Computed values

zircon-type VLuO$_4$ (I4$_1$/amd), +2.4% isotropic strain within the (001) plane | HSE06+BSE (remark: doubtful) | binding energy of the lowest direct exciton 1.190 eV | energy of the lowest bright exciton 4.101 eV | refractive index at 589 nm with excitons 2.147
HfBr$_4$ (P2/c) | HSE06+BSE | binding energy of the lowest direct exciton 1.520 eV | energy of the lowest bright exciton 3.569 eV | refractive index at 589 nm with excitons 2.146
TiCs$_2$F$_2$Br$_4$ (C2/m) | HSE06+BSE | binding energy of the lowest direct exciton 1.703 eV | energy of the lowest bright exciton 1.235 eV
AlBrF (P-1) | G0W0+BSE | binding energy of the lowest direct exciton 0.780 eV | energy of the lowest bright exciton 4.499 eV | refractive index at 589 nm with excitons 1.946
ZrO2 (P42/nmc), +2% biaxial strain in the (100) plane | G0W0+BSE | binding energy of the lowest direct exciton 0.376 eV | energy of the lowest bright exciton 5.350 eV | refractive index at 589 nm with excitons 2.334 [experiment: ZrO2 (tetragonal, P42/nmc): refractive index 2.05 (film, visible region, approximate)]
AsCl$_2$Br (P1) | HSE06+BSE | binding energy of the lowest direct exciton 1.645 eV | energy of the lowest bright exciton 2.503 eV
CaF2 (Fm-3m), +0.75% uniaxial strain along [110] | HSE06+BSE | binding energy of the lowest direct exciton 1.317 eV | energy of the lowest bright exciton 8.343 eV | refractive index at 589 nm with excitons 1.573 [experiment: unstrained CaF2 (Fm-3m): exciton binding energy 1 eV (single crystal, from exciton peak to conduction band bottom, spectra accuracy about 0.6 eV, X-ray emission/quantum yield spectra); unstrained CaF2 (fluorite, Fm-3m): refractive index 1.44 (mean visible light, rounded)]
CIN (R3m), under 2 GPa | HSE06+BSE | binding energy of the lowest direct exciton 1.326 eV | energy of the lowest bright exciton 4.253 eV | refractive index at 589 nm with excitons 2.135
CaK$_2$Cl$_4$ (C2/m), +2% isotropic strain within the (010) plane | HSE06+BSE | binding energy of the lowest direct exciton 1.085 eV | energy of the lowest bright exciton 5.325 eV | refractive index at 589 nm with excitons 1.744
LiO (C2/m), under 6 GPa | HSE06+BSE | binding energy of the lowest direct exciton 2.785 eV | energy of the lowest bright exciton 4.511 eV
cubic MnZrF6 (Fm-3m), -0.5% biaxial strain in the (001) plane | HSE06+BSE | binding energy of the lowest direct exciton 1.837 eV | refractive index at 589 nm with excitons 1.444
Cd$_3$PbS$_4$ (I-42m) | HSE06+BSE | binding energy of the lowest direct exciton 0.357 eV | energy of the lowest bright exciton 2.573 eV
H6SeSBr2 (R3m), +1% biaxial strain in the (0001) plane | HSE06+BSE | binding energy of the lowest direct exciton 0.734 eV | energy of the lowest bright exciton 4.844 eV | refractive index at 589 nm with excitons 2.252
Al2TaNbO8 (P2) | HSE06+BSE | binding energy of the lowest direct exciton 0.869 eV | energy of the lowest bright exciton 4.495 eV | onset of strong absorption (10 per μm) 4.362 eV | reflectance at 589 nm 14.69 % | refractive index at 589 nm 2.243
POI3 (Pmn21) | HSE06+BSE | binding energy of the lowest direct exciton 1.686 eV | energy of the lowest bright exciton 2.363 eV
LiNaGeTeO$_6$ (R3), +2% isotropic strain within the (0001) plane | G0W0+BSE | binding energy of the lowest direct exciton 1.170 eV | energy of the lowest bright exciton 5.251 eV | refractive index at 589 nm with excitons 1.822